First-principles data

CeGdZn2As2O2 (P4mm, tetragonal); r2SCAN; VBM offset between the two spin channels 0.86 eV; onset of opposite-spin states above the bottom of the conduction band 0.17 eV
FrTcF6 (R-3m, rhombohedral); r2SCAN; VBM offset between the two spin channels 2.64 eV; onset of opposite-spin states above the bottom of the conduction band 0.92 eV
K2Li2NpO4 (C2/m, monoclinic); r2SCAN+U; VBM offset between the two spin channels 1.80 eV; onset of opposite-spin states above the bottom of the conduction band 0.37 eV
FrEuSb (P4/nmm); r2SCAN+rVV10; VBM offset between the two spin channels 1.10 eV; onset of opposite-spin states above the bottom of the conduction band 0.08 eV
C16H16CuN2S4 (P21/c, monoclinic); r2SCAN+rVV10; VBM offset between the two spin channels 1.26 eV; onset of opposite-spin states above the bottom of the conduction band 1.06 eV
Rb2Bi2PaS6 (C2/m, monoclinic); r2SCAN+rVV10; VBM offset between the two spin channels 1.81 eV; onset of opposite-spin states above the bottom of the conduction band 0.03 eV
Sr2HgUS5 (Cmc21, orthorhombic); r2SCAN+rVV10; VBM offset between the two spin channels 1.09 eV; onset of opposite-spin states above the bottom of the conduction band 0.46 eV
Cs2Li2PuS4 (C2/m, monoclinic); r2SCAN+rVV10; VBM offset between the two spin channels 0.34 eV; onset of opposite-spin states above the bottom of the conduction band 1.27 eV